r2SCAN+rVV10 gives YPSe2S2 (P-1, #2) a Cv (T = 50 K) of 41.4 J/(mol K), a Cv (T = 100 K) of 82.8 J/(mol K), a Cv (T = 200 K) of 118.8 J/(mol K), a Cv (T = 298 K) of 132.6 J/(mol K), a Cv (T = 600 K) of 144.6 J/(mol K) and a Cv (T = 1000 K) of 147.6 J/(mol K).
DFT-r2SCAN gives BaSiN2 (Cmce, #64) a Cv (T = 50 K) of 16.0 J/(mol K), a Cv (T = 100 K) of 32.4 J/(mol K), a Cv (T = 200 K) of 54.8 J/(mol K), a Cv (T = 298 K) of 69.6 J/(mol K), a Cv (T = 600 K) of 88.8 J/(mol K) and a Cv (T = 1000 K) of 95.6 J/(mol K).
r2SCAN+rVV10 gives CdIn4As4Se (R3m) a Cv (T = 50 K) of 97 J/(mol K), a Cv (T = 100 K) of 174 J/(mol K), a Cv (T = 200 K) of 225 J/(mol K), a Cv (T = 298 K) of 238 J/(mol K), a Cv (T = 600 K) of 246 J/(mol K) and a Cv (T = 1000 K) of 248 J/(mol K).
r2SCAN+U gives InCr2VO6 (R3, #146) a Cv (T = 50 K) of 15 J/(mol K), a Cv (T = 100 K) of 57 J/(mol K), a Cv (T = 200 K) of 140 J/(mol K), a Cv (T = 298 K) of 185 J/(mol K), a Cv (T = 600 K) of 230 J/(mol K) and a Cv (T = 1000 K) of 242 J/(mol K).
r2SCAN+rVV10 predicts that Pd2Se3 (Cmcm, #63) has a Cv (T = 50 K) of 41.5 J/(mol K), a Cv (T = 100 K) of 83.0 J/(mol K), a Cv (T = 200 K) of 111.0 J/(mol K), a Cv (T = 298 K) of 118.0 J/(mol K), a Cv (T = 600 K) of 123.0 J/(mol K) and a Cv (T = 1000 K) of 124.0 J/(mol K).
DFT-r2SCAN predicts that Sr2Cu2HfS5 (C2/m) has a Cv (T = 50 K) of 76 J/(mol K), a Cv (T = 100 K) of 151 J/(mol K), a Cv (T = 200 K) of 213 J/(mol K), a Cv (T = 298 K) of 232 J/(mol K), a Cv (T = 600 K) of 245 J/(mol K) and a Cv (T = 1000 K) of 248 J/(mol K).
As measured, CuSO4·H2O (P-1) has a heat capacity of 134 J/(mol K) for CuSO4(H2O). DFT-r2SCAN gives poitevinite (CuSO4·H2O) a Cv (T = 50 K) of 22.5 J/(mol K), a Cv (T = 100 K) of 54.9 J/(mol K), a Cv (T = 200 K) of 99.9 J/(mol K), a Cv (T = 298 K) of 128.7 J/(mol K), a Cv (T = 600 K) of 174.6 J/(mol K) and a Cv (T = 1000 K) of 196.2 J/(mol K).
DFT-r2SCAN predicts that marcasite-type nickel diantimonide (NiSb2) has a Cv (T = 50 K) of 24.6 J/(mol K), a Cv (T = 100 K) of 51.0 J/(mol K), a Cv (T = 200 K) of 67.2 J/(mol K), a Cv (T = 298 K) of 71.1 J/(mol K), a Cv (T = 600 K) of 73.8 J/(mol K) and a Cv (T = 1000 K) of 74.4 J/(mol K).
DFT-r2SCAN gives Ho3Ga5O12 garnet a Cv (T = 50 K) of 52 J/(mol K), a Cv (T = 100 K) of 152 J/(mol K), a Cv (T = 200 K) of 300 J/(mol K), a Cv (T = 298 K) of 380 J/(mol K), a Cv (T = 600 K) of 462 J/(mol K) and a Cv (T = 1000 K) of 484 J/(mol K).
DFT-r2SCAN predicts that K2Pd(SO4)2 (P-1, #2) has a Cv (T = 50 K) of 62 J/(mol K), a Cv (T = 100 K) of 120 J/(mol K), a Cv (T = 200 K) of 182 J/(mol K), a Cv (T = 298 K) of 222 J/(mol K), a Cv (T = 600 K) of 283 J/(mol K) and a Cv (T = 1000 K) of 307 J/(mol K).
r2SCAN+rVV10 predicts that C12H4F6 (C2/c) has a Cv (T = 50 K) of 55 J/(mol K), a Cv (T = 100 K) of 103 J/(mol K), a Cv (T = 200 K) of 183 J/(mol K), a Cv (T = 298 K) of 249 J/(mol K), a Cv (T = 600 K) of 385 J/(mol K) and a Cv (T = 1000 K) of 462 J/(mol K).
DFT-r2SCAN predicts that NH4ZnBP2O8 (P-1, #2) has a Cv (T = 50 K) of 36 J/(mol K), a Cv (T = 100 K) of 87 J/(mol K), a Cv (T = 200 K) of 167 J/(mol K), a Cv (T = 298 K) of 221 J/(mol K), a Cv (T = 600 K) of 313 J/(mol K) and a Cv (T = 1000 K) of 362 J/(mol K).